- non-crystalline NiY: r²SCAN (remark: a learned potential made the glass) harmonic specific heat at 100 K 0.252 J/g·K, harmonic specific heat at 150 K 0.294 J/g·K, harmonic specific heat at 200 K 0.312 J/g·K, harmonic specific heat at 250 K 0.321 J/g·K, harmonic specific heat at 300 K 0.326 J/g·K, harmonic specific heat at 400 K 0.331 J/g·K
- Hf3Mn2Cu in P4/mmm: r²SCAN absolute local spin moment on Mn including SOC 3.37 μ_B, total spin moment (SOC included) 4.46 μB per formula unit
- Zn2As2O7 in C2/m, on the lattice of Mn2As2O7: r²SCAN lowest Γ-point phonon frequency excluding acoustic modes (imaginary reported as negative) -66.26 1/cm
- monoclinic DyMoO₄Cl in C2/m, no. 12, V_Dy: HSE (remark: 4f levels left out) (-/2-) thermodynamic transition level above the valence band edge 2.15 eV, (-/2-) thermodynamic transition level below the conduction band edge 1.65 eV, (2-/3-) thermodynamic transition level above the valence band edge 2.32 eV, (2-/3-) thermodynamic transition level below the conduction band edge 1.49 eV
- orthorhombic Ta₃Nb₄Au in Pmmm, no. 47: r²SCAN elastic tensor component C44 45.3 GPa, elastic tensor component C55 58.9 GPa, elastic tensor component C66 58.3 GPa
- tetragonal Mn₃Rh₄Sb in I4/mmm, no. 139: r²SCAN Bader partial charge averaged over Mn sites 0.84 e, Bader partial charge averaged over Rh sites -0.76 e, Bader partial charge averaged over Sb sites 0.51 e
- tetragonal Ta₃Cu in P4/mmm, no. 123: EAM (force field) Hill-averaged shear modulus G_H 50.89 GPa, Young's modulus E in the Hill approximation 136.4 GPa, C11 183.1 GPa, C12 133.0 GPa, C13 121.9 GPa, C33 165.1 GPa
- orthorhombic Lu₂Ir₅B₄ in Fmmm, no. 69: SOGGA11 V/N 13.8 Å3/atom
- trigonal YAcNpO₆ in P3̄1c, no. 163: r²SCAN magnetisation μ_0M 0.078 T
- monoclinic InAlSe₃ in C2/m, no. 12: r2SCAN+rVV10 effective electron mass at 10° to the c direction 0.26 m₀, electron effective mass along the b axis 0.28 m₀, electron mass in a direction 10° away from the perpendicular to the b–c plane 0.42 m₀
- triclinic EuCoP₂O₇ in P1̄, no. 2: r2SCAN+U site-projected magnetic moment of Eu 6.67 μ_B, site-projected magnetic moment of Co -2.51 μ_B
- rhombohedral Rb₃Sc₃HfSe₈ in R3̄m, no. 166: r2SCAN+rVV10 shifted to the HSE06 gap long-wavelength refractive index 2.44, electronic dielectric constant 5.98, refractive index at a wavelength of 589 nm 2.72, long-wavelength birefringence 0.225, double refraction for 589 nm light 0.399, absorption threshold for vertical transitions at α = 1 μm⁻¹ 2.75 eV
- tetragonal AcBi₂O₄Br in P4/mmm, no. 123: r²SCAN m_e* in the ab plane 0.23 m₀, effective electron mass in the c direction 0.69 m₀
- Sr2Ag4BiSb3 in P-4m2, Ge substituting for Sb (4-fold site), 1 in 12: r²SCAN electronic DOS in a window of about ±0.4 eV centered on the Fermi energy 0.239 states/eV per atom
- Sr2Pd2Sb3 in Cmcm: r2SCAN+rVV10 interband imaginary permittivity ε″ at 0.5 eV 29, interband imaginary permittivity ε″ at 0.75 eV 26, interband imaginary permittivity ε″ at 1 eV 25, interband imaginary permittivity ε″ at 1.25 eV 24, interband imaginary permittivity ε″ at 1.5 eV 24, interband imaginary permittivity ε″ at 2 eV 13
- orthorhombic InSbS₃ in Pnma, no. 62: r2SCAN+rVV10 modulus of elasticity in shear 19 GPa, E 49 GPa
- K2Te3 in Pnma, self-trapped hole: r2SCAN+rVV10 (remark: no self-trapped carrier was found) trapping energy 0.00 eV
- orthorhombic KPbBr₃ (potassium lead tribromide) in Cmcm, no. 63: r2SCAN shifted to the HSE06 gap + SOC long-wavelength refractive index 2.06, electronic dielectric constant 4.24, refractive index at a wavelength of 589 nm 2.18, long-wavelength birefringence 0.033, double refraction for 589 nm light 0.066, ν_d 10
- rhombohedral Ba₃ScIrO₆ in R3̄c, no. 167, at 300 K: r²SCAN lattice component of thermal conductivity (κ_l) 6.4 W m-1 K-1, lattice thermal conductivity without isotope scattering 6.4 W m-1 K-1, phonon thermal conductivity for a grain size of 100 nm 4.4 W m-1 K-1, lattice thermal diffusivity 2.8 mm²/s, C_V per unit volume 2.24 MJ/(m³ K), anharmonic phonon linewidth as a percentage of phonon frequency (weighted by heat capacity) 1.5
- hexagonal Y₃CuGeS₇ in P6₃, no. 173, holes: HSE06 + SOC maximum S²σ/τ at 300 K 7.4 ×10¹⁰ W/(m K² s), maximum S²σ/τ at 600 K 13 ×10¹⁰ W/(m K² s), maximum S²σ/τ at 900 K 14 ×10¹⁰ W/(m K² s)
- monoclinic NbSe₂S in P2₁/m, no. 11: r2SCAN+rVV10 Bader partial charge averaged over Nb sites 1.76 e, Bader partial charge averaged over Se sites -0.40 e, Bader partial charge averaged over S sites -0.96 e
- monolayer SnO supported on NiSi₂(110): r2SCAN+rVV10 unrelaxed interfacial cleavage energy 0.956 J/m2, vertical separation d_z at the interface 2.494 Å, work function Φ of the contact 4.750 eV, vacuum level with the sheet relative to that without it -1.026 eV
- orthorhombic BaN₆ (barium diazide) in Fddd, no. 70: HSE calculated E_g (direct) 5.086 eV
- tetragonal La₂AuIn₈ in P4/mmm, no. 123: r²SCAN elastic tensor component C11 99.0 GPa, elastic tensor component C12 32.8 GPa, elastic tensor component C13 41.6 GPa, elastic tensor component C33 95.1 GPa, elastic tensor component C44 22.5 GPa, elastic tensor component C66 29.7 GPa